We ran r²SCAN on La8CoRh2Au (P2/m) and found that its shortest La–Co bond length is 2.68 Å, its shortest La–Rh bond length is 2.83 Å and its shortest La–Au bond length is 3.03 Å.